PmAg2Cd (Fm-3m) / DFT-r2SCAN / rigidity modulus 7 GPa / E-modulus 21 GPa
trigonal intermetallic PtCuGa (P3m1) / DFT-r2SCAN / rigidity modulus 39.2 GPa / E-modulus 108 GPa / Poisson coefficient 0.37 / volumetric mass density 13.1 g/cc / bulk modulus of elasticity 137 GPa / universal anisotropy index A^U 11
BaTe2 (I4/mcm) / DFT-r2SCAN / rigidity modulus 17 GPa / E-modulus 43 GPa
monoclinic barium nickel cobalt nitride Ba2NiCoN2 (C2/m) / DFT-r2SCAN / rigidity modulus 22 GPa / E-modulus 58 GPa